Simulation summary

At the HSE06 level, a neutral Si vacancy (site 2 of 2) in a sheet of SiAs2 (48-atom cell) shows a height between the outermost atoms of 5.989 Å, a mean outward shift of the defect site's first shell of neighbours of -0.560 Å and a largest shift of a host atom of 2.170 Å.